vdW-DF-cx run on tetragonal ordered In₀.₅Ga₀.₅As (#122) (remark: doubtful: it includes the strain energy of another functional's geometry) finished: formation energy = -0.22 eV per atom
r2SCAN run on monoclinic double perovskite Sr₂DyTaO₆ finished: formation energy = -3.48 eV per atom
r2SCAN run on orthorhombic YPtSi₂ (#71) finished: formation energy = -1.05 eV per atom
r2SCAN+rVV10 run on rhombohedral Na₃CeY₃Se₈ (#166) finished: formation energy = -1.94 eV per atom
r2SCAN run on MoIr₀.₇₃₃Rh₀.₂₆₇ (#51), random substitutional alloy finished: formation energy = -0.30 eV per atom
r2SCAN+U run on NaLaFeO4 (I4mm) finished: formation energy = -2.37 eV per atom
r2SCAN run on KNpF6 (Fm-3m) finished: formation energy = -3.52 eV per atom
LDA run on Sc2AlC (P63/mmc) finished: formation energy = -0.48 eV per atom
r2SCAN run on orthorhombic V₂GaSn₂ (#64) finished: formation energy = -0.14 eV per atom
r2SCAN+D3(BJ)-ATM run on orthorhombic Hf₃WO₈ (#71) finished: formation energy = -3.21 eV per atom
rSCAN run on monoclinic BaNi₂As₂ (#12) (remark: doubtful: it includes the strain energy of another functional's geometry) finished: formation energy = -0.72 eV per atom
r2SCAN run on tetragonal Co₃CuAl₄ (#123) finished: formation energy = -0.47 eV per atom
r2SCAN+U run on orthorhombic In₂VO₅ (#63) finished: formation energy = -2.04 eV per atom
HSE06 run on monoclinic ZrScV₁₀ (#12) (remark: doubtful: it includes the strain energy of another functional's geometry) finished: formation energy = 0.18 eV per atom
r2SCAN run on orthorhombic MgNi₂Si (#62) finished: formation energy = -0.42 eV per atom
PET-OMAD-S (machine-learned potential) run on rhombohedral YPt₂Pd₃ (#166) finished: formation energy = -0.60 eV per atom
PET-OMat-S (machine-learned potential) run on orthorhombic Cu₂GeSeTe₂ (#36) finished: formation energy = -0.13 eV per atom
SOGGA run on orthorhombic ordered Be₂Zr₀.₅Ti₀.₅ (#71) finished: formation energy = -0.13 eV per atom
PBEsol run on tetragonal MgAu₅P (#123) finished: formation energy = -0.16 eV per atom
r2SCAN run on tetragonal Nb₂CoB₂ (#127) finished: formation energy = -0.66 eV per atom
r2SCAN+U+rVV10 run on MnThBr6 (P-31m) finished: formation energy = -1.62 eV per atom
r2SCAN+rVV10 run on SnReCl6 (P-3) finished: formation energy = -1.03 eV per atom
r2SCAN run on RbAsIF3 (P-1) finished: formation energy = -2.13 eV per atom
MACE-MPA-0 (machine-learned potential) run on rhombohedral In₄Si₃GeO₁₄ (#166) finished: formation energy = -2.16 eV per atom
optB86b-vdW run on orthorhombic CuSe₃Br (#53) finished: formation energy = -0.13 eV per atom
optB86b-vdW run on hexagonal Y₃NiAl₃Ge₂ (#189) (remark: doubtful: it includes the strain energy of another functional's geometry) finished: formation energy = -0.80 eV per atom
r2SCAN run on tetragonal LaRhPdGa₂ (#119) finished: formation energy = -0.86 eV per atom
r2SCAN+U+rVV10 run on trigonal RbCu₂NiCl₈ (#147) finished: formation energy = -0.90 eV per atom
r2SCAN run on orthorhombic Ir₆Zn₃AlGa₂ (#71) finished: formation energy = -0.49 eV per atom
LDA run on NaCl-type mercury(II) sulfide finished: formation energy = -0.15 eV per atom [experimental value: HgS (phase not stated): formation enthalpy = -58.16 kJ/mol (298 K)]
PBEsol run on trigonal HfZr₃CN₃ (#156) finished: formation energy = -1.60 eV per atom
RPA@r2SCAN run on orthorhombic Zr₂TiRh₃ (#71) finished: formation energy = -0.82 eV per atom